Within r2SCAN, for the best-conducting or the mean polarisation, Ti<sub>7</sub>O<sub>9</sub>N<sub>2</sub> (C2/m) (wavelength: 555, thickness: 200) is found to have an energy ħω_pl of the lowest plasma resonance (highest-conductivity or mean polarisation) of 2.00 eV. Within r2SCAN, HfCu<sub>4</sub>Ag (F-43m) is found to have a stiffness coefficient c<sub>11</sub> of 245 GPa, a stiffness coefficient c<sub>12</sub> of 116 GPa and a stiffness coefficient c<sub>44</sub> of 79.7 GPa.